First-principles data

r2SCAN meta-GGA predicts that V2GaC in P63/mmc has a plasma energy of 4.01 eV, an rms electron group velocity at E_F of 3.48 ×10⁵ m/s, a ρλ of 11.8 ×10⁻¹⁶ Ω m², a minimum plasma frequency of 2.85 eV, a maximum plasma frequency of 4.48 eV and a ρλ along the most favorable axis of 9.97 ×10⁻¹⁶ Ω m². r2SCAN meta-GGA gives Ac2RhSi3 in #69 a plasma energy of 1.95 eV, an rms electron group velocity at E_F of 3.55 ×10⁵ m/s, a ρλ of 50.0 ×10⁻¹⁶ Ω m², a minimum plasma frequency of 1.64 eV, a maximum plasma frequency of 2.28 eV and a ρλ along the most favorable axis of 39.6 ×10⁻¹⁶ Ω m². r2SCAN meta-GGA predicts that TaMo3 in #71 has a plasma energy of 7.03 eV, an rms electron group velocity at E_F of 8.48 ×10⁵ m/s, a ρλ of 8.97 ×10⁻¹⁶ Ω m², a minimum plasma frequency of 6.54 eV, a maximum plasma frequency of 7.33 eV and a ρλ along the most favorable axis of 8.17 ×10⁻¹⁶ Ω m². r2SCAN meta-GGA predicts that ZrNiCu in #107 has a plasma energy of 4.33 eV, an rms electron group velocity at E_F of 5.01 ×10⁵ m/s, a ρλ of 13.7 ×10⁻¹⁶ Ω m², a minimum plasma frequency of 3.79 eV, a maximum plasma frequency of 4.57 eV and a ρλ along the most favorable axis of 12.5 ×10⁻¹⁶ Ω m². r2SCAN meta-GGA predicts that MoZn2 in Fd-3m has a plasma energy of 3.07 eV, an rms electron group velocity at E_F of 4.09 ×10⁵ m/s and a ρλ of 22.2 ×10⁻¹⁶ Ω m². r2SCAN meta-GGA predicts that Sr3Ag3Au8 in #71 has a plasma energy of 4.37 eV, an rms electron group velocity at E_F of 7.85 ×10⁵ m/s, a ρλ of 21.1 ×10⁻¹⁶ Ω m², a minimum plasma frequency of 3.57 eV, a maximum plasma frequency of 5.31 eV and a ρλ along the most favorable axis of 14.7 ×10⁻¹⁶ Ω m². r2SCAN meta-GGA predicts that NbNi5Cu2 in #139 has a plasma energy of 3.02 eV, an rms electron group velocity at E_F of 3.24 ×10⁵ m/s, a ρλ of 19.6 ×10⁻¹⁶ Ω m², a minimum plasma frequency of 2.73 eV, a maximum plasma frequency of 3.54 eV and a ρλ along the most favorable axis of 16.7 ×10⁻¹⁶ Ω m². r2SCAN+rVV10 predicts that InMoS2 in P63/mmc has a plasma energy of 5.68 eV, an rms electron group velocity at E_F of 8.33 ×10⁵ m/s, a ρλ of 14.7 ×10⁻¹⁶ Ω m², a minimum plasma frequency of 4.14 eV, a maximum plasma frequency of 6.31 eV and a ρλ along the most favorable axis of 13.9 ×10⁻¹⁶ Ω m². r2SCAN meta-GGA gives ScPd6Zn5 in Cmmm a plasma energy of 5.10 eV, an rms electron group velocity at E_F of 7.16 ×10⁵ m/s, a ρλ of 14.4 ×10⁻¹⁶ Ω m², a minimum plasma frequency of 4.02 eV, a maximum plasma frequency of 6.55 eV and a ρλ along the most favorable axis of 9.31 ×10⁻¹⁶ Ω m². r2SCAN meta-GGA gives Zr5Si2Se2 in #64 a plasma energy of 1.62 eV, an rms electron group velocity at E_F of 2.25 ×10⁵ m/s, a ρλ of 47.2 ×10⁻¹⁶ Ω m², a minimum plasma frequency of 1.47 eV, a maximum plasma frequency of 1.80 eV and a ρλ along the most favorable axis of 40.3 ×10⁻¹⁶ Ω m². r2SCAN meta-GGA predicts that Y12Co6Pb in #204 has a plasma energy of 0.93 eV, an rms electron group velocity at E_F of 1.28 ×10⁵ m/s, a ρλ of 81.3 ×10⁻¹⁶ Ω m² and a transport spin polarization of 35 %. r2SCAN meta-GGA predicts that SrPdZn3 in #63 has a plasma energy of 5.03 eV, an rms electron group velocity at E_F of 6.82 ×10⁵ m/s, a ρλ of 14.8 ×10⁻¹⁶ Ω m², a minimum plasma frequency of 4.31 eV, a maximum plasma frequency of 5.59 eV and a ρλ along the most favorable axis of 12.1 ×10⁻¹⁶ Ω m². r2SCAN+rVV10 predicts that La3IrBiO in #11 has a plasma energy of 2.13 eV, an rms electron group velocity at E_F of 2.86 ×10⁵ m/s, a ρλ of 34.4 ×10⁻¹⁶ Ω m², a minimum plasma frequency of 1.35 eV, a maximum plasma frequency of 2.43 eV and a ρλ along the most favorable axis of 25.6 ×10⁻¹⁶ Ω m². r2SCAN meta-GGA gives Ba2Ag3AlSn4 in #115 a plasma energy of 4.33 eV, an rms electron group velocity at E_F of 6.86 ×10⁵ m/s, a ρλ of 20.1 ×10⁻¹⁶ Ω m², a minimum plasma frequency of 2.20 eV, a maximum plasma frequency of 5.07 eV and a ρλ along the most favorable axis of 15.2 ×10⁻¹⁶ Ω m². r2SCAN meta-GGA predicts that In2CrS4 in Imma has a plasma energy of 0.59 eV, an rms electron group velocity at E_F of 2.05 ×10⁵ m/s, a ρλ of 334 ×10⁻¹⁶ Ω m², a minimum plasma frequency of 0.45 eV, a maximum plasma frequency of 0.71 eV and a ρλ along the most favorable axis of 219 ×10⁻¹⁶ Ω m². r2SCAN meta-GGA gives Zr5Pb3Se in #193 a plasma energy of 2.24 eV, an rms electron group velocity at E_F of 3.53 ×10⁵ m/s, a ρλ of 37.8 ×10⁻¹⁶ Ω m², a minimum plasma frequency of 1.97 eV, a maximum plasma frequency of 2.71 eV and a ρλ along the most favorable axis of 27.2 ×10⁻¹⁶ Ω m². r2SCAN meta-GGA gives HfTiSbP in #186 a plasma energy of 2.28 eV, an rms electron group velocity at E_F of 3.82 ×10⁵ m/s, a ρλ of 38.9 ×10⁻¹⁶ Ω m², a minimum plasma frequency of 2.04 eV, a maximum plasma frequency of 2.39 eV and a ρλ along the most favorable axis of 34.6 ×10⁻¹⁶ Ω m². r2SCAN meta-GGA gives BaPt2InGa in #129 a plasma energy of 4.75 eV, an rms electron group velocity at E_F of 6.28 ×10⁵ m/s, a ρλ of 14.2 ×10⁻¹⁶ Ω m², a minimum plasma frequency of 3.44 eV, a maximum plasma frequency of 5.29 eV and a ρλ along the most favorable axis of 11.2 ×10⁻¹⁶ Ω m². r2SCAN meta-GGA gives Ta2Ni2Ru in #127 a plasma energy of 3.65 eV, an rms electron group velocity at E_F of 3.49 ×10⁵ m/s, a ρλ of 14.0 ×10⁻¹⁶ Ω m², a minimum plasma frequency of 2.95 eV, a maximum plasma frequency of 4.75 eV and a ρλ along the most favorable axis of 9.46 ×10⁻¹⁶ Ω m². r2SCAN meta-GGA predicts that YFe2AlC in #63 has a plasma energy of 2.48 eV, an rms electron group velocity at E_F of 3.30 ×10⁵ m/s, a ρλ of 29.2 ×10⁻¹⁶ Ω m², a minimum plasma frequency of 1.43 eV, a maximum plasma frequency of 3.00 eV and a ρλ along the most favorable axis of 21.0 ×10⁻¹⁶ Ω m². r2SCAN meta-GGA gives Ti5MoIr4 in #123 a plasma energy of 4.28 eV, an rms electron group velocity at E_F of 3.54 ×10⁵ m/s, a ρλ of 10.2 ×10⁻¹⁶ Ω m², a minimum plasma frequency of 2.12 eV, a maximum plasma frequency of 5.03 eV and a ρλ along the most favorable axis of 7.44 ×10⁻¹⁶ Ω m². r2SCAN meta-GGA gives Nb3Ni4As4 in Pm a plasma energy of 1.92 eV, an rms electron group velocity at E_F of 1.85 ×10⁵ m/s, a ρλ of 26.6 ×10⁻¹⁶ Ω m², a minimum plasma frequency of 1.88 eV, a maximum plasma frequency of 1.98 eV and a ρλ along the most favorable axis of 23.9 ×10⁻¹⁶ Ω m². r2SCAN meta-GGA predicts that LaMgIrIn3 in Pmma has a plasma energy of 3.49 eV, an rms electron group velocity at E_F of 4.99 ×10⁵ m/s, a ρλ of 21.8 ×10⁻¹⁶ Ω m², a minimum plasma frequency of 3.37 eV, a maximum plasma frequency of 3.66 eV and a ρλ along the most favorable axis of 20.5 ×10⁻¹⁶ Ω m². r2SCAN meta-GGA predicts that TaMoIr2 in I4/mmm has a plasma energy of 7.14 eV, an rms electron group velocity at E_F of 6.56 ×10⁵ m/s, a ρλ of 6.87 ×10⁻¹⁶ Ω m², a minimum plasma frequency of 6.26 eV, a maximum plasma frequency of 7.54 eV and a ρλ along the most favorable axis of 6.00 ×10⁻¹⁶ Ω m².